We ran r2SCAN+rVV10 on Bi₂OS₂ in Ibam and found that its mean Bader charge (Bi) is 1.59 e, its mean Bader charge (O) is -1.23 e and its mean Bader charge (S) is -0.97 e.
We ran r2SCAN with HSE06 band edges on an As-on-Ga antisite defect (As_Ga) in zinc blende GaAs (under the most favorable growth conditions for the defect) and found that its formation energy with Fermi level in mid gap is 1.50 eV.